GGA-PBEsol run on La2FeAlO6 (I4/m), (001)-plane biaxial strain: -1.5% (remark: not the ground state) finished: lowest zone-centre optic mode frequency (negative when imaginary) = -29.31 cm^-1
r2SCAN+rVV10 shifted to the HSE06 gap run on C30H30N2O16Y2 (P-1) finished: direct optical absorption onset E_onset at 1 μm⁻¹ = 4.39 eV, calculated E_onset − E_g = 0.00 eV, direct optical absorption onset E_onset at 10 μm⁻¹ = 4.73 eV, α at 589 nm (direct transitions only) = 0.00 per μm, ideal solar cell efficiency η (thickness L = 0.5 μm, direct absorption) = 0.0 %
PET-MAD-S 1.6 (machine-learned potential) run on NaAgIn2Se4 (Ama2) finished: highest zone-center phonon frequency of the computed cell = 262.0 cm^-1, energy relative to the ordered I-4 structure = 66.26 meV per atom
r²SCAN run on La3Pd7Ga4 (C2/m) finished: unscreened plasma energy of the conduction electrons = 3.30 eV, smallest principal value of unscreened ħω_p = 2.49 eV, energy of the lowest plasmon mode = 12.45 eV, −ε′/ε″ (633 nm) = 0.05, solar absorptance α_s (opaque) = 42 %, light transmittance τ_v of a 10 nm layer = 29 %
r²SCAN run on NbNiZn (P63/mmc) finished: optical absorption per unit volume of a small spherical particle in water between 400 and 700 nm = 11 μm²/μm³, optical absorption per unit volume of a small spherical particle in water between 700 and 1350 nm = 2.9 μm²/μm³
r2SCAN+D3(BJ) run on C2H5Cl (P21/c), at 3 GPa finished: longest H bond length in the first coordination shell = 1.088 Å, change in cell volume = -17.16 %
r²SCAN run on Zn2GeSiAs4 (I-4) finished: lattice vibrational free energy at 50 K = 36 meV per atom, lattice vibrational free energy at 100 K = 32 meV per atom, lattice vibrational free energy at 200 K = 15 meV per atom, lattice vibrational free energy at 298 K = -12 meV per atom, lattice vibrational free energy at 600 K = -139 meV per atom, lattice vibrational free energy at 1000 K = -365 meV per atom
r²SCAN run on Ta4W3Mo4 (C2/m) finished: worst-axis ρ_0λ = 13.9 ×10⁻¹⁶ Ω m²
r²SCAN run on beta-Ga2O3 (C2/m), F on O's site next to a vacancy of Ga finished: (0/+) charge transition level above the VBM = 0.16 eV, (−/0) charge transition level above the VBM = 0.47 eV, (2−/−) charge transition level above the VBM = 1.28 eV
r2SCAN with HSE06 band edges run on Ir/ZnS(110) stack (remark: this method failed a lab check: a barrier's change between two contacts on one III–V crystal; this method failed a lab check: a barrier's change between two nitrides or other such compounds on Si or Ge) finished: E_c − E_F at the interface = 1.29 eV, E_F − E_v at the interface = 2.07 eV
r²SCAN run on SrIrPdGaSn (P4/nmm) finished: worst-axis ρ_0λ = 26.5 ×10⁻¹⁶ Ω m²
r2SCAN+rVV10 run on AgAuI6 (P-1) finished: V_zz at the Ag nucleus = -5.40 ×10²¹ V/m², quadrupole asymmetry parameter for silver = 0.34
r²SCAN run on (101)-oriented Ir3Ge surface (I4/mcm), 6.6 Å slab finished: mean nearest-neighbour distance = 2.491 Å, z_max − z_min of the slab's atomic positions = 4.901 Å, min. internuclear distance = 2.460 Å
r2SCAN+U run on Sr4Cr3O9 (P1) finished: heat of formation = -2.76 eV per atom
r²SCAN run on Zr2Zn (I4/mmm) finished: B_0 = 103 GPa
r2SCAN with spin–orbit coupling run on Ca4Cu3Zn2P5 (P63/mmc), holes (remark: The undoped crystal's own electrons and holes change the coefficient by 10 μV/K or more up to 10¹⁹ per cm³ at 300 K, up to 10¹⁹ at 600 K and up to 10²⁰ at 900 K, and the second set's often at heavier doping and lower temperature too. Those values hang on the gap, and on giving electrons and holes the same relaxation time. r2SCAN usually makes a gap too narrow. HSE06 gives these bands a gap of 0.59 eV) finished: Seebeck coefficient (1e+18 cm⁻³ doping, 900 K) = 50 μV K⁻¹, Seebeck coefficient (1e+19 cm⁻³ doping, 900 K) = 59 μV K⁻¹, Seebeck coefficient (1e+20 cm⁻³ doping, 900 K) = 102 μV K⁻¹
r2SCAN+D3(BJ) run on TiClI2 (Ama2) finished: electronic density of states near the Fermi level (within about 0.4 eV) = 0.463 states/eV per atom, spin polarisation near the Fermi level = 93.62 %, maximum site-projected spin moment = 0.886 Bohr magnetons
r2SCAN+rVV10 shifted to the HSE06 gap run on SrIn2UCl8 (Pmmm) finished: static index of refraction (electronic only) = 2.06, high-frequency relative permittivity = 4.24, 589 nm refractive index = 2.04, double refraction at long wavelengths = 0.085, birefringence at a wavelength of 589 nm = 0.423, direct optical absorption onset E_onset at 1 μm⁻¹ = 1.52 eV
r2SCAN+U run on MgVF5 (C2/c) (remark: elastically unstable) finished: second-order elastic constant C44 = -24.6 GPa, second-order elastic constant C55 = 69.0 GPa, second-order elastic constant C66 = 8.1 GPa, second-order elastic constant C15 = 66.2 GPa, second-order elastic constant C25 = -24.3 GPa, second-order elastic constant C35 = -11.1 GPa
r²SCAN run on MnRh5 (Cmmm) finished: B_0 = 230 GPa
r²SCAN run on Ca2La5Si2 (Cmce) finished: V_zz at the Ca nucleus = -0.94 ×10²¹ V/m², quadrupole asymmetry parameter for calcium = 0.71, size of the Ca NMR quadrupolar coupling C_Q = 0.925 MHz, highest pure quadrupole resonance frequency of calcium = 0.188 MHz, V_zz at the Si nucleus = 2.07 ×10²¹ V/m², quadrupole asymmetry parameter for silicon = 0.55
r²SCAN run on RhPdSn (P63/mmc) finished: partial DOS of Rh 4d states at E_F per eV and Rh atom = 0.48, partial DOS of Pd 4d states at E_F per eV and Pd atom = 0.21, partial DOS of Sn 5s states at E_F per eV and Sn atom = 0.029, partial DOS of Sn 5p states at E_F per eV and Sn atom = 0.25
r2SCAN+rVV10 shifted to the HSE06 gap run on Rb2Pb2AsP (P3m1) finished: refractive index for 589 nm light polarised normal to the c axis = 4.24, refractive index n in the crystallographic c direction at λ = 589 nm = 2.97
HSE run on TiN(111) contact to 4H-SiC(0001) with interstitial H at the interface, 3.05×10¹⁴ cm⁻² (remark: the contact is strongly strained; an idealized interface; the same calculation in r2SCAN failed its lab check on Si and Ge) finished: E_seg (bulk 4H-SiC → interface) = -2.03 eV, interfacial segregation energy relative to bulk TiN = -1.04 eV, partition energy, bulk TiN minus bulk 4H-SiC = -0.99 eV